{"formula": "cubic Y₂O₃", "sg": "Ia3̄", "case": "zirconium–vacancy defect pair (Zr_Y–V_Y)", "xc": "hybrid DFT (HSE06)", "remark": "the host may rearrange around Zr_Y–v_Y(+1)", "net spin moment (charge +1) [μB]": 1}
{"formula": "tetragonal TaMo₄(321)", "sg": "I4/m", "xc": "DFT (r2SCAN)", "work function [eV]": 4.1}
{"formula": "monoclinic HfGeF₈", "sg": "C2/c", "xc": "r2SCAN+rVV10", "net moment [μB/atom]": 0.0}
{"formula": "tetragonal Ba₂Ga₃Al₅", "sg": "P4̄m2", "xc": "DFT (r2SCAN)", "field gradient Vzz (Ba) [×10²¹ V/m²]": 3.90, "field gradient's asymmetry (Ba)": 0.19, "quadrupole coupling size (Ba) [MHz]": 22.2, "highest NQR line (Ba) [MHz]": 11.2}
{"formula": "ZnCd5Se2Te4", "sg": "P3m1", "xc": "DFT (r2SCAN)", "density [g/cm³]": 5.609, "mean distance to the nearest neighbour [Å]": 2.697, "lattice constant a [Å]": 4.478, "lattice constant c [Å]": 22.09, "mean distance from Se to its 4 nearest neighbours [Å]": 2.669}
{"formula": "orthorhombic W₄Mo₄Cr(010)", "sg": "Fmmm", "case": "9.3 Å slab", "xc": "hybrid DFT (HSE06)", "remark": "doubtful: it includes the strain energy of another functional's geometry", "surface energy [J/m2]": 3.6}
{"formula": "alpha-alane (AlH₃)", "case": "geometry optimized with r2SCAN", "xc": "diffusion Monte Carlo", "cohesive energy [eV per atom]": 2.73, "measured": "cohesive energy = 2.67 eV per atom"}
{"formula": "rhombohedral BaF₄", "sg": "R3̄m", "xc": "DFT (r2SCAN)", "computed least direct gap [eV]": 2.11}